DFT results

With B3LYP, we obtain for ThTaN₃ [Pnma, #62] a formation enthalpy of -1.7 eV atom⁻¹.
With r2SCAN, we obtain for La₂AgAu₃Si₄ [P4̄m2, #115] a formation enthalpy of -0.6 eV atom⁻¹.
Calculations on Mg₂AsN₃ [Cmc2₁, #36] with PBEsol (remark: doubtful: two programs disagree under PBEsol) yield a formation enthalpy of -0.6 eV atom⁻¹.
Calculations on NaLiCu₂I₄ [I4̄2m, #121] with r²SCAN+rVV10 yield a formation enthalpy of -0.7 eV atom⁻¹.
With r2SCAN, we obtain for K₃ZnF₆ [P1̄, #2] a formation enthalpy of -2.6 eV atom⁻¹.
Calculations on C₁₅H₁₅NO₄S [P1̄, #2] with r²SCAN+rVV10 yield a formation enthalpy of -0.2 eV atom⁻¹.
With SevenNet-l3i5 (machine-learned potential), we obtain for Sc₆N₃S₂O [C2/m, #12] a formation enthalpy of -2.1 eV atom⁻¹.
Calculations on GaAlSb₂ [P4̄m2, #115] with r²SCAN+rVV10 yield a formation enthalpy of -0.2 eV atom⁻¹.
Calculations on Ca3ScAlSiS8 [P21/m] with r2SCAN yield a formation enthalpy of -1.9 eV atom⁻¹.
With r2SCAN, we obtain for KPd₂Cu₃ [P6/mmm, #191] a formation enthalpy of 0.1 eV atom⁻¹.
Calculations on Zr2Au3Ga [Pmm2] with r2SCAN yield a formation enthalpy of -0.6 eV atom⁻¹.
Calculations on C₄H₆MnO₅ [Pna2₁, #33] with r²SCAN+U+rVV10 yield a formation enthalpy of -0.9 eV atom⁻¹.
With r²SCAN+U, we obtain for Co₂MnPaO₆ [P1, #1] a formation enthalpy of -2.3 eV atom⁻¹.
With r2SCAN, we obtain for NbVRu2 [P4/mmm] a formation enthalpy of -0.2 eV atom⁻¹.
Calculations on HfSb [P4/nmm, #129] with r2SCAN yield a formation enthalpy of -0.5 eV atom⁻¹.
Calculations on HfV3C2N2 [P3m1] with r2SCAN yield a formation enthalpy of -0.7 eV atom⁻¹.
Calculations on MgPdTe [F-43m] with PBEsol yield a formation enthalpy of -0.7 eV atom⁻¹.
Calculations on BaCd₂SbP [P3m1, #156] with r²SCAN+rVV10 yield a formation enthalpy of -0.7 eV atom⁻¹.
With r2SCAN, we obtain for Hg₂Zn₃SSe₄ [R3m, #160] a formation enthalpy of -0.6 eV atom⁻¹.
Calculations on HfZrV2Se8 [C2/m] with r²SCAN+D3(BJ) yield a formation enthalpy of -1.1 eV atom⁻¹.
With r²SCAN+rVV10, we obtain for Pu₂OSeBr₂ [Pmc2₁, #26] a formation enthalpy of -2.4 eV atom⁻¹.
Calculations on HgO₂ [Pbca, #61] with r²SCAN+rVV10 yield a formation enthalpy of 0.0 eV atom⁻¹.
Calculations on V₂Ru [P3̄m1, #164] with RPA@PBEsol (remark: doubtful: it includes the strain energy of another functional's geometry) yield a formation enthalpy of -0.3 eV atom⁻¹.
With r2SCAN, we obtain for Ga₅AlN₂Sb₄ [P3m1, #156] a formation enthalpy of 0.1 eV atom⁻¹.